Computed values

According to r²SCAN+U, NiPtB2O6 (space group R-3) has a S_vib at 50 K of 4 J/(mol K), a S_vib at 100 K of 23 J/(mol K), a S_vib at 200 K of 76 J/(mol K), a S_vib at 298 K of 128 J/(mol K), a S_vib at 600 K of 255 J/(mol K) and a S_vib at 1000 K of 368 J/(mol K). According to r²SCAN, Ag2SrBa2 (space group P4/mbm) has an E_above_hull of 7 meV atom⁻¹, an atomisation energy per atom of 2.54 eV/atom, a density of states at the Fermi energy of 0.64 per eV per atom, a γ_bare of 7.55 mJ/(mol K²) and a calculated density of 4.98 g cm⁻³.